Calculations on HfGe2F8 in C2/m (scheme: MBD-FI, parts: layers) with HSE06+TS (on r2SCAN+rVV10's structures) yield an exfoliation energy in HSE06+TS of 15.2 meV/Å².